First-principles data

double perovskite MnCoY2O6
functional: r²SCAN+U
electron mass (along b): 1.9 m_e
electron mass (normal to the ab plane): 2.1 m_e
electron mass (along a): 4.4 m_e